DFT results

Within HSE06 with spin-orbit coupling where it matters, at 300 K, ThTeSe2 [No. 6] is found to have a hole density-of-states effective mass (HSE06) of 2.12 m_0 and a density of states effective mass for electrons m_de with the HSE06 hybrid functional of 1.74 m_0.
Within hybrid DFT (HSE06), rhombohedral double perovskite Ba2LaIrO6 is found to have a calculated E_g (direct) of 1.35 eV.
Li2C2O4·10H2O [No. 2] was studied in r²SCAN+rVV10, where its formation energy equals -1.2 eV atom⁻¹.
An O-site vacancy in LiPrO2 [No. 14] (site 4e at 0.07 0.63 0.8) was studied in r²SCAN with HSE06 band edges, where its zero-phonon line for hole capture in charge state +1 equals 2.84 eV, its lattice relaxation energy for hole capture by the +1 charge state equals 0.89 eV, its ⟨ħω⟩ (h⁺ capture, initial q = +1) equals 51 meV, its lower bound on the electron–phonon coupling strength (Huang–Rhys S) for hole capture at defect charge +1 equals 17.3, its classical hole capture barrier (q = +1) equals 1.06 eV and its emission maximum assuming radiative hole capture by a center of charge +1 equals 1.95 eV.
Within r²SCAN+U, BaMgVF7 [No. 14] is found to have a hull distance of 8 meV atom⁻¹ and a density of 4.39 g/cm3.
Within DFT (r2SCAN), C on O's site next to Si on Hf's site in monoclinic HfO2 [P21/c] (remark: C_O–Si_Hf(+6) has rearranged away from the named sites; C_O–Si_Hf(+6) may not be converged) is found to have a metastable (+6/+5) level relative to the valence band maximum of 1.86 eV.
Within r²SCAN+U, NiV2O6 [No. 12] (at 600 K) is found to have a cubic anharmonic force as a percentage of the harmonic force at classical thermal displacements of 21, a percent 4-phonon contribution to τ⁻¹ of heat-carrying phonons of 15 and an off-diagonal contribution to lattice thermal conductivity in percent of 23.
Within hybrid DFT (HSE06), Cs2LiVF6 [No. 12] is found to have a calculated band gap of 3.6 eV.
Within DFT (r2SCAN), Ti6NbPd5 [No. 71] is found to have a logarithmic volume derivative of the magnetic moment of 15.3 and a bulk modulus (K) of 158 GPa.
W2Mo2SeTe7 [Cm] was studied in PBEsol+DMFT, where its calculated band gap equals 0.8 eV.
ZrNb3Fe4Sb4 [No. 215] was studied in DFT (r2SCAN), where its largest site-resolved magnetic moment equals 0.87 μB, its magnetization equals 0.00 T, its absolute value of the spin polarization at E_F equals 0.00 % and its energy of the lowest non-ferromagnetic order relative to the ferromagnetic state equals -19 meV per magnetic atom.
TiGeTe4 [No. 36] was studied in r²SCAN+rVV10 and r²SCAN, where its maximum thickness-shear electromechanical coupling coefficient k² equals 3.0 %, its largest effective transverse piezoelectric coefficient of a clamped film equals 0.24 C/m2 and its maximum piezoelectric energy-harvesting figure of merit (FOM) equals 0.46 GPa.
Within DFT (r2SCAN), Mg7Zn2Ga2 [No. 12] is found to have a calculated band gap of 0.0 eV.
Within r²SCAN+rVV10, K3Sc2PaTe6 [C2/m] is found to have a V/N of 33 A^3/atom.
Within DFT (r2SCAN), La2AlSn2 [No. 12] is found to have a N(E_F) of 0.28 per eV per atom.
Within rev-vdW-DF2, ordered Hf0.5Ti0.5Zr2Si2 [No. 83] (+2% biaxial strain in the (001) plane, other dimensions held) is found to have a N(E) within ~0.2 eV of E_F of 0.916 states/eV per atom.
Within DFT (r2SCAN), PdAs2O6 [No. 162] is found to have an energy offset ΔE to the next same-spin valence band of 0.00 eV.
LaCuAs [P63/mmc] was studied in DFT (r2SCAN), where its bare plasma frequency ω_pl equals 3.19 eV, its rms band velocity at the Fermi level equals 3.27 ×10⁵ m/s, its ρ_0λ product equals 17.1 ×10⁻¹⁶ Ω m², its lowest plasma frequency ω_p equals 2.63 eV, its maximum plasma frequency equals 3.43 eV and its resistivity scaling figure of merit ρλ for the best axis equals 15.3 ×10⁻¹⁶ Ω m².
Within DFT (r2SCAN), Ba3LaB24(001) surface [No. 123] (terminated by a half layer of Ba over B, 4 B, B and La) is found to have an E_vac − E_F of 2.6 eV.
pyrochlore Tm2Sn2O7 was studied in DFT (r2SCAN), where its high-frequency relative permittivity equals 3.99, its ionic part of the relative permittivity equals 15.7, its refractive index equals 2.00, its birefringence equals 0.000, its electronic zero-frequency reflectivity R(0) equals 0.111 and its electronic dipole polarizability equals 16.3 Å³ per formula unit.
Within r²SCAN+rVV10, C22H18CdN8O8 [No. 2] is found to have a stiffness coefficient c44 of 6.7 GPa, a stiffness coefficient c55 of 16.6 GPa, a stiffness coefficient c66 of 4.5 GPa, a stiffness coefficient c14 of -4.1 GPa, a stiffness coefficient c15 of 10.0 GPa and a stiffness coefficient c16 of -2.1 GPa.
A Cu-site vacancy in CuGa2AsS2 [No. 119] was studied in DD-RSH-CAM, where its (0/−1) level relative to the valence band maximum equals 0.07 eV and its (0/−1) level's depth below the conduction band minimum equals 1.41 eV.
Within r²SCAN+rVV10, a LaCuOS(102)/Cu2GeSe3(010) stack is found to have an interface separation energy of 1.02 J/m², a minimum atom–atom distance between film and substrate of 1.81 Å and an interfacial dipole of -0.82 eV.
WMoNiP3 [No. 12] was studied in DFT (r2SCAN), where its per-atom electron population of the occupied W(5d) states equals 5.2, its centroid of the occupied W 5d PDOS (E_F = 0) equals -3.51 eV, its per-atom electron population of the occupied Mo(4d) states equals 5.4, its centroid of the occupied Mo 4d PDOS (E_F = 0) equals -3.23 eV, its per-atom electron population of the occupied Ni(3d) states equals 8.8 and its centroid of the occupied Ni 3d PDOS (E_F = 0) equals -2.59 eV.
ZrNbAl6 [P4/mmm] was studied in DFT (r2SCAN), where its stiffness coefficient c11 equals 233 GPa, its stiffness coefficient c12 equals 96.6 GPa, its stiffness coefficient c13 equals 46.5 GPa, its stiffness coefficient c33 equals 254 GPa, its stiffness coefficient c44 equals 109 GPa and its stiffness coefficient c66 equals 145 GPa.
NiRu2Ir6 [No. 12] was studied in hybrid DFT (HSE06), where its calculated band gap equals 0.0 eV.
Y4Pd3Ag [No. 25] was studied in DFT (r2SCAN), where its stiffness coefficient c44 equals 33.8 GPa, its stiffness coefficient c55 equals 21.5 GPa and its stiffness coefficient c66 equals 33.1 GPa.
Within DFT (r2SCAN), Hf7As2P2 [No. 44] is found to have a bare plasma frequency ω_pl of 2.72 eV, an rms band velocity at the Fermi level of 3.22 ×10⁵ m/s, a ρ_0λ product of 23.5 ×10⁻¹⁶ Ω m², a lowest plasma frequency ω_p of 2.06 eV, a maximum plasma frequency of 3.31 eV and a resistivity scaling figure of merit ρλ for the best axis of 16.2 ×10⁻¹⁶ Ω m².
A Si antisite on the P site in KSi2P3 [No. 15] (site 8f at 0.13 0.19 0.32) was studied in DD-RSH-CAM, where its (+1/0) level relative to the valence band maximum equals 0.45 eV, its (+1/0) level's depth below the conduction band minimum equals 1.45 eV, its (0/−1) level relative to the valence band maximum equals 1.16 eV and its (0/−1) level's depth below the conduction band minimum equals 0.74 eV.
Within DFT-PBEsol, Hg3ZnSe2Te2 [Pmm2] is found to have a G_Hill of 15.76 GPa, a polycrystalline Young's modulus (Hill) of 42.63 GPa, a ν_VRH of 0.352, a polycrystalline P-wave velocity of 3.034 km/s, a shear sound speed (polycrystalline) of 1.448 km/s and a Debye temperature derived from elastic moduli of 156.3 K.
Within r²SCAN+rVV10 with HSE06 band edges, La substituting for Sr in SrCa2P2 [No. 164] (in the growth that favours it most) is found to have a defect formation energy with E_F halfway between the VBM and CBM of -0.22 eV.
TaV3Mn4 [No. 47] was studied in DFT (r2SCAN), where its absolute local spin moment on Ta including SOC equals 0.60 μB, its absolute local spin moment on V including SOC equals 1.95 μB and its spin contribution to the total magnetic moment with SOC equals 1.73 μB per formula unit.